Hf0.94Ti0.06O2 glass / r2SCAN+rVV10 (remark: a learned potential made the glass) / mass per unit volume 9.08 g/cc